Crystal & Space group & Method & Remark & Heat of formation [eV/atom] \\
\hline
rhombohedral NpSc3Tl4Se8 & R-3m & r2SCAN+rVV10 & - & -1.42 \\
tetragonal InAlFe4Ti6 & I4/mmm & SevenNet-0 (machine-learned potential) & - & -0.41 \\
tetragonal LaB2C2 & P4/mbm & r²SCAN & - & -0.53 \\
monoclinic CaSn3P4O14 & P2_1/c & r²SCAN & - & -2.23 \\
tetragonal ZnLaPO & P4/nmm & r²SCAN & - & -2.09 \\
cubic silicon ditelluride & Pa-3 & r²SCAN & - & 0.26 \\
tetragonal Ga6NiBa & P4/mmm & r²SCAN & - & -0.41 \\
cubic Cs2SCl6 & Fm-3m & mBEEF & - & -1.17 \\
tetragonal PbSnHgMgP4 & I-4 & HSE & - & -0.11 \\
monoclinic CrTa2HfC4 & C2/m & GGA-PBEsol & - & -0.52 \\
monoclinic RuZr4Hf & C2/m & r²SCAN & - & -0.21 \\
rhombohedral HfAlScMgO6 & R3 & BLYP & doubtful: it includes the strain energy of another functional's geometry & -3.46 \\